As3LiSi2 in Imm2 | SevenNet-l3i5 (machine-learned potential) | volume of the unit cell: 265.4 Å³ | number of atoms in the cell: 12